At the Stillinger-Weber (force field) level, monoclinic Cd5SSe5Zn (Pm, no. 6) shows a unit-cell volume (12 atoms) of 315.2 Å³.

At the LDA level, cubic CHf3N3Zr (Pm-3m, no. 221) shows a unit cell volume of 91.67 Å³, a number of formula units Z of 1 and a volume per atom of 11.46 Å³.

At the r2SCAN+rVV10 level, orthorhombic Br2ClCu3 (Imm2, no. 44) shows a unit-cell volume (Z = 2) of 252.0 Å³ and a volume per atom of 21.00 Å³.

According to LAK, VMo3N4 (P-3m1) has a unit cell volume of 79.73 Å³, a number of formula units Z of 1 and a volume per atom of 9.966 Å³.

At the HSE06 level, Ir7In (Fm-3m) shows a conventional cell volume of 467.7 Å³ and a number of atoms in the cell of 32.

At the MACE-MPA-0 (machine-learned potential) level, monoclinic Ge2N8Si3Sn (Pm, no. 6) shows a unit-cell volume of 171.2 Å³ and a number of formula units Z of 1.

At the PBEsol level, orthorhombic As4Ga3In (Amm2, no. 38) shows a cell volume V of 388.4 Å³, a number of formula units Z of 2 and a volume per atom of 24.28 Å³.

At the RPBE level, CuAu-type NiPt shows a unit-cell volume of 27.40 Å³ and a number of atoms in the cell of 2.

At the MACE-MPA-0 (machine-learned potential) level, ScCu2GaO4 (P312) shows a conventional cell volume (24 atoms) of 295.9 Å³.

According to r2SCAN, rhombohedral In2N5Sc3 (R-3m, no. 166) has a unit-cell volume (hexagonal axes) of 359.1 Å³ and a number of formula units Z of 3.

According to r2SCAN, tetragonal Mo3Ta2 (P4/mmm, no. 123) has a conventional cell volume (10 atoms) of 164.4 Å³ and a volume per atom of 16.44 Å³.

At the PET-OMat-S (machine-learned potential) level, hexagonal AlCo (P6_3/mmc, no. 194) shows a cell volume of 49.39 Å³ and a number of formula units Z of 2.

According to SevenNet-0 (machine-learned potential), tetragonal HfO2PbS (P4/mmm, no. 123) has a conventional cell volume (5 atoms) of 86.90 Å³ and a volume per atom of 17.38 Å³.

According to PW91, rhombohedral AsSb (R3m, no. 160) has a unit cell volume (hexagonal axes) of 159.9 Å³ and a number of formula units Z of 3.

According to PBEsol, monoclinic NbRe3 (P2/m, no. 10) has a cell volume of 60.86 Å³ and a number of formula units Z of 1.

At the r2SCAN level, cubic GeSc6Zn23 (Fm-3m, no. 225) shows a cell volume (120 atoms) of 1870 Å³.

According to optB86b-vdW, Li2TiO3 (Cmmm) has a unit cell volume (Z = 2) of 111.3 Å³.

According to r2SCAN, rhombohedral Bi3KMg4 (R-3m, no. 166) has a volume of the conventional unit cell (hexagonal axes) of 770.0 Å³ and a number of formula units Z of 3.

At the mBEEF level, Mg4Au3In (R-3m) shows a unit cell volume (hexagonal axes, 24 atoms) of 434.1 Å³.

At the SevenNet-l3i5 (machine-learned potential) level, cubic O3PbSb (Pm-3m, no. 221) shows a cell volume V of 74.67 Å³ and a number of formula units Z of 1.

According to SevenNet-l3i5 (machine-learned potential), tetragonal ClFLi2 (P4/mmm, no. 123) has a volume of the conventional unit cell (4 atoms) of 52.13 Å³.

According to PBEsol+D3(BJ), CsO4Br (F-43m) has a cell volume of 503.8 Å³ and a number of atoms in the cell of 24.

At the rSCAN level, LaTaO4 (P-4m2) shows a unit cell volume of 75.02 Å³ and a number of atoms in the cell of 6.

At the BEEF-vdW level, cubic BaH3Sr (Pm-3m, no. 221) shows a volume of the unit cell of 106.2 Å³ and a number of formula units Z of 1.